Computed values

Formula & Functional & Remark & out-of-plane ε$_∞$ of the film \\
\hline
Pnma CaZrO3(100) on monolayer MoS2 & r2SCAN+rVV10 & this method missed its lab check & 4.32 \\
film of trigonal La$_2$O$_3$(0001) on cubic Ni(111) & r2SCAN+rVV10 & this method missed its lab check & 4.42 \\
film of tetragonal LaOF(101) on tetragonal WSi$_2$(110) & r2SCAN+rVV10 & this method missed its lab check & 3.41 \\
film of trigonal GeO$_2$(10$\bar{1}$0) on tetragonal Mo$_2$N(101) & r2SCAN+rVV10 & this method missed its lab check & 3.02 \\